Sc3Hf3FeTe2 (Amm2) / r2SCAN meta-GGA / elastic stiffness C11 126 GPa / elastic stiffness C12 60.0 GPa / elastic stiffness C13 55.0 GPa / elastic stiffness C22 156 GPa / elastic stiffness C23 81.1 GPa / elastic stiffness C33 162 GPa
MoTe2 (Pmn21) / r2SCAN+rVV10 / elastic stiffness C11 111 GPa / elastic stiffness C12 40.5 GPa / elastic stiffness C13 25.8 GPa / elastic stiffness C22 149 GPa / elastic stiffness C23 20.5 GPa / elastic stiffness C33 28.3 GPa
TiIrS4 (P2/m) / r2SCAN+rVV10 / elastic stiffness C11 139 GPa / elastic stiffness C12 20.7 GPa / elastic stiffness C13 32.5 GPa / elastic stiffness C22 190 GPa / elastic stiffness C23 28.0 GPa / elastic stiffness C33 39.0 GPa
Cu3OF5 (P-1) / r2SCAN meta-GGA / elastic stiffness C45 6.0 GPa / elastic stiffness C46 5.5 GPa / elastic stiffness C56 13.1 GPa
Sc4Ir5In (P4/mmm) / r2SCAN meta-GGA / elastic stiffness C11 263 GPa / elastic stiffness C12 161 GPa / elastic stiffness C13 130 GPa / elastic stiffness C33 294 GPa / elastic stiffness C44 94.3 GPa / elastic stiffness C66 100 GPa
BaNi(SO4)2 (C2/m) / r2SCAN+U / elastic stiffness C11 74.2 GPa / elastic stiffness C12 39.9 GPa / elastic stiffness C13 20.0 GPa / elastic stiffness C22 159 GPa / elastic stiffness C23 66.1 GPa / elastic stiffness C33 112 GPa
C9H7BrCuN3O2 (P-1) / r2SCAN+rVV10 / elastic stiffness C24 7.0 GPa / elastic stiffness C25 -10.5 GPa / elastic stiffness C26 -7.8 GPa / elastic stiffness C34 20.1 GPa / elastic stiffness C35 -26.7 GPa / elastic stiffness C36 -16.1 GPa
Mg2In (Pmmn) / r2SCAN meta-GGA / elastic stiffness C11 59.5 GPa / elastic stiffness C12 30.5 GPa / elastic stiffness C13 39.3 GPa / elastic stiffness C22 81.4 GPa / elastic stiffness C23 27.8 GPa / elastic stiffness C33 79.0 GPa